DFT results

CuMg2GeSe4 (I-42m) by r²SCAN+rVV10 => resistivity × MFP, worst axis 149 ×10⁻¹⁶ Ω m²